Co₃Sn₇ [Im-3m] by DFT (r2SCAN) -> plasma frequency 1.56 eV, rms Fermi velocity 2.64 ×10⁵ m/s, resistivity times mean free path 60.0 ×10⁻¹⁶ Ω m²
Ni₅In₃Ge₂ [Cmcm] by DFT (r2SCAN) -> plasma frequency 4.42 eV, rms Fermi velocity 5.31 ×10⁵ m/s, resistivity times mean free path 14.1 ×10⁻¹⁶ Ω m², lowest plasma frequency 3.19 eV, highest plasma frequency 5.79 eV, resistivity times mean free path along best axis 9.21 ×10⁻¹⁶ Ω m²
Au₇In₂Bi [Cmmm] by DFT (r2SCAN) -> plasma frequency 5.11 eV, rms Fermi velocity 8.14 ×10⁵ m/s, resistivity times mean free path 16.4 ×10⁻¹⁶ Ω m², lowest plasma frequency 4.77 eV, highest plasma frequency 5.34 eV, resistivity times mean free path along best axis 15.3 ×10⁻¹⁶ Ω m²
Ba2Ag4Ga3Sn [P-4m2] by DFT (r2SCAN) -> plasma frequency 4.06 eV, rms Fermi velocity 5.16 ×10⁵ m/s, resistivity times mean free path 17.3 ×10⁻¹⁶ Ω m², lowest plasma frequency 1.93 eV, highest plasma frequency 4.78 eV, resistivity times mean free path along best axis 12.6 ×10⁻¹⁶ Ω m²
Ca₂RhIrSn₄ [Amm2] by DFT (r2SCAN) -> plasma frequency 3.98 eV, rms Fermi velocity 6.29 ×10⁵ m/s, resistivity times mean free path 20.8 ×10⁻¹⁶ Ω m², lowest plasma frequency 3.46 eV, highest plasma frequency 4.68 eV, resistivity times mean free path along best axis 15.3 ×10⁻¹⁶ Ω m²
Y₈AuAs₃Te₄ [R-3m] by r²SCAN+rVV10 -> plasma frequency 2.09 eV, rms Fermi velocity 3.13 ×10⁵ m/s, resistivity times mean free path 41.8 ×10⁻¹⁶ Ω m², lowest plasma frequency 2.08 eV, highest plasma frequency 2.10 eV, resistivity times mean free path along best axis 40.7 ×10⁻¹⁶ Ω m²
SrZn₅ [Cmcm] by DFT (r2SCAN) -> plasma frequency 4.56 eV, rms Fermi velocity 6.59 ×10⁵ m/s, resistivity times mean free path 16.5 ×10⁻¹⁶ Ω m², lowest plasma frequency 4.26 eV, highest plasma frequency 4.72 eV, resistivity times mean free path along best axis 15.8 ×10⁻¹⁶ Ω m²
Y₆SiP₂Se₃ [C2/m] by DFT (r2SCAN) -> plasma frequency 4.06 eV, rms Fermi velocity 7.27 ×10⁵ m/s, resistivity times mean free path 22.6 ×10⁻¹⁶ Ω m², lowest plasma frequency 3.59 eV, highest plasma frequency 4.31 eV, resistivity times mean free path along best axis 20.0 ×10⁻¹⁶ Ω m²
Pd₁₅InSn₄ [P4/mmm] by DFT (r2SCAN) -> plasma frequency 2.96 eV, rms Fermi velocity 3.32 ×10⁵ m/s, resistivity times mean free path 21.7 ×10⁻¹⁶ Ω m², lowest plasma frequency 2.50 eV, highest plasma frequency 3.17 eV, resistivity times mean free path along best axis 19.7 ×10⁻¹⁶ Ω m²
Y2Ni3CuAl4 [P-4m2] by DFT (r2SCAN) -> plasma frequency 4.87 eV, rms Fermi velocity 4.61 ×10⁵ m/s, resistivity times mean free path 10.1 ×10⁻¹⁶ Ω m², lowest plasma frequency 3.89 eV, highest plasma frequency 5.30 eV, resistivity times mean free path along best axis 8.48 ×10⁻¹⁶ Ω m²
ZrRhIrIn [F-43m] by DFT (r2SCAN) -> plasma frequency 4.13 eV, rms Fermi velocity 3.97 ×10⁵ m/s, resistivity times mean free path 12.8 ×10⁻¹⁶ Ω m², spin polarisation of current 27 %
ordered RhIn₀.₈Ga₀.₂ [P4/mmm] by DFT (r2SCAN) -> plasma frequency 4.75 eV, rms Fermi velocity 6.92 ×10⁵ m/s, resistivity times mean free path 17.1 ×10⁻¹⁶ Ω m², lowest plasma frequency 4.72 eV, highest plasma frequency 4.81 eV, resistivity times mean free path along best axis 16.0 ×10⁻¹⁶ Ω m²
Ti₃Fe₂Ag [P4/mmm] by DFT (r2SCAN) -> plasma frequency 3.60 eV, rms Fermi velocity 3.54 ×10⁵ m/s, resistivity times mean free path 14.9 ×10⁻¹⁶ Ω m², lowest plasma frequency 1.28 eV, highest plasma frequency 4.31 eV, resistivity times mean free path along best axis 10.6 ×10⁻¹⁶ Ω m²
Y₃Ni₄Zn₄ [Immm] by DFT (r2SCAN) -> plasma frequency 3.50 eV, rms Fermi velocity 4.00 ×10⁵ m/s, resistivity times mean free path 17.0 ×10⁻¹⁶ Ω m², lowest plasma frequency 2.71 eV, highest plasma frequency 4.59 eV, resistivity times mean free path along best axis 10.5 ×10⁻¹⁶ Ω m²
Sc₂VRu₅Si₂ [P4/mbm] by DFT (r2SCAN) -> plasma frequency 2.33 eV, rms Fermi velocity 2.54 ×10⁵ m/s, resistivity times mean free path 26.1 ×10⁻¹⁶ Ω m², lowest plasma frequency 1.72 eV, highest plasma frequency 3.22 eV, resistivity times mean free path along best axis 14.2 ×10⁻¹⁶ Ω m²
Zr₂VPd [P4/mmm] by DFT (r2SCAN) -> plasma frequency 3.03 eV, rms Fermi velocity 2.88 ×10⁵ m/s, resistivity times mean free path 16.3 ×10⁻¹⁶ Ω m², lowest plasma frequency 2.60 eV, highest plasma frequency 3.23 eV, resistivity times mean free path along best axis 14.3 ×10⁻¹⁶ Ω m²
Ti₄Mn₃Co [P4/mmm] by DFT (r2SCAN) -> plasma frequency 3.66 eV, rms Fermi velocity 3.25 ×10⁵ m/s, resistivity times mean free path 13.1 ×10⁻¹⁶ Ω m², lowest plasma frequency 2.69 eV, highest plasma frequency 4.06 eV, resistivity times mean free path along best axis 10.3 ×10⁻¹⁶ Ω m²
CaRuP [P4/nmm] by DFT (r2SCAN) -> plasma frequency 3.39 eV, rms Fermi velocity 3.38 ×10⁵ m/s, resistivity times mean free path 15.5 ×10⁻¹⁶ Ω m², lowest plasma frequency 3.21 eV, highest plasma frequency 3.47 eV, resistivity times mean free path along best axis 15.1 ×10⁻¹⁶ Ω m²
NbPd₆Au [P4/mmm] by DFT (r2SCAN) -> plasma frequency 4.32 eV, rms Fermi velocity 4.83 ×10⁵ m/s, resistivity times mean free path 14.5 ×10⁻¹⁶ Ω m², lowest plasma frequency 3.18 eV, highest plasma frequency 4.78 eV, resistivity times mean free path along best axis 12.2 ×10⁻¹⁶ Ω m²
ZrMnGa [Amm2] by DFT (r2SCAN) -> plasma frequency 1.46 eV, rms Fermi velocity 1.44 ×10⁵ m/s, resistivity times mean free path 36.4 ×10⁻¹⁶ Ω m², lowest plasma frequency 1.23 eV, highest plasma frequency 1.57 eV, resistivity times mean free path along best axis 32.2 ×10⁻¹⁶ Ω m²
ScAu6Zn6 [Immm] by DFT (r2SCAN) -> plasma frequency 4.90 eV, rms Fermi velocity 6.76 ×10⁵ m/s, resistivity times mean free path 15.1 ×10⁻¹⁶ Ω m², lowest plasma frequency 4.71 eV, highest plasma frequency 5.27 eV, resistivity times mean free path along best axis 13.9 ×10⁻¹⁶ Ω m²
Ca₂TiNi₃As₄ [P-4m2] by DFT (r2SCAN) -> plasma frequency 2.74 eV, rms Fermi velocity 3.57 ×10⁵ m/s, resistivity times mean free path 28.5 ×10⁻¹⁶ Ω m², lowest plasma frequency 0.88 eV, highest plasma frequency 3.30 eV, resistivity times mean free path along best axis 20.2 ×10⁻¹⁶ Ω m²
Ca₃Pt₃Al [Cmcm] by DFT (r2SCAN) -> plasma frequency 3.45 eV, rms Fermi velocity 5.05 ×10⁵ m/s, resistivity times mean free path 22.8 ×10⁻¹⁶ Ω m², lowest plasma frequency 2.47 eV, highest plasma frequency 4.45 eV, resistivity times mean free path along best axis 15.8 ×10⁻¹⁶ Ω m²
Mg₃Ag₃AuZn₂ [P-62m] by DFT (r2SCAN) -> plasma frequency 6.27 eV, rms Fermi velocity 10.2 ×10⁵ m/s, resistivity times mean free path 13.7 ×10⁻¹⁶ Ω m², lowest plasma frequency 5.65 eV, highest plasma frequency 6.55 eV, resistivity times mean free path along best axis 12.9 ×10⁻¹⁶ Ω m²
Hf₄VZn₃ [P4/mmm] by DFT (r2SCAN) -> plasma frequency 1.89 eV, rms Fermi velocity 3.00 ×10⁵ m/s, resistivity times mean free path 46.0 ×10⁻¹⁶ Ω m², lowest plasma frequency 1.35 eV, highest plasma frequency 2.10 eV, resistivity times mean free path along best axis 38.7 ×10⁻¹⁶ Ω m²
EuGe2-type strontium digermanide by DFT (r2SCAN) -> plasma frequency 1.61 eV, rms Fermi velocity 5.20 ×10⁵ m/s, resistivity times mean free path 109 ×10⁻¹⁶ Ω m², lowest plasma frequency 1.06 eV, highest plasma frequency 1.83 eV, resistivity times mean free path along best axis 85.5 ×10⁻¹⁶ Ω m²
Ba3Pt7Al2 [R-3m] by DFT (r2SCAN) -> plasma frequency 3.25 eV, rms Fermi velocity 4.70 ×10⁵ m/s, resistivity times mean free path 23.7 ×10⁻¹⁶ Ω m², lowest plasma frequency 2.81 eV, highest plasma frequency 3.97 eV, resistivity times mean free path along best axis 16.8 ×10⁻¹⁶ Ω m²
YPd₈Ga₄ [I4/mmm] by DFT (r2SCAN) -> plasma frequency 4.63 eV, rms Fermi velocity 5.57 ×10⁵ m/s, resistivity times mean free path 13.8 ×10⁻¹⁶ Ω m², lowest plasma frequency 4.62 eV, highest plasma frequency 4.64 eV, resistivity times mean free path along best axis 12.6 ×10⁻¹⁶ Ω m²
HfRh₃Ga₂ [P-3m1] by DFT (r2SCAN) -> plasma frequency 3.35 eV, rms Fermi velocity 3.05 ×10⁵ m/s, resistivity times mean free path 15.9 ×10⁻¹⁶ Ω m², lowest plasma frequency 2.61 eV, highest plasma frequency 3.66 eV, resistivity times mean free path along best axis 13.5 ×10⁻¹⁶ Ω m²
YMg₂Pd₂ [I4/mmm] by DFT (r2SCAN) -> plasma frequency 5.16 eV, rms Fermi velocity 6.80 ×10⁵ m/s, resistivity times mean free path 13.2 ×10⁻¹⁶ Ω m², lowest plasma frequency 5.12 eV, highest plasma frequency 5.25 eV, resistivity times mean free path along best axis 12.9 ×10⁻¹⁶ Ω m²
Zr₂Ir₃Si [R-3m] by DFT (r2SCAN) -> plasma frequency 4.37 eV, rms Fermi velocity 4.99 ×10⁵ m/s, resistivity times mean free path 13.4 ×10⁻¹⁶ Ω m², lowest plasma frequency 3.83 eV, highest plasma frequency 5.28 eV, resistivity times mean free path along best axis 9.76 ×10⁻¹⁶ Ω m²
MoPd₅Cu₄ [P4/mmm] by DFT (r2SCAN) -> plasma frequency 5.39 eV, rms Fermi velocity 5.37 ×10⁵ m/s, resistivity times mean free path 10.2 ×10⁻¹⁶ Ω m², lowest plasma frequency 4.40 eV, highest plasma frequency 5.82 eV, resistivity times mean free path along best axis 8.61 ×10⁻¹⁶ Ω m²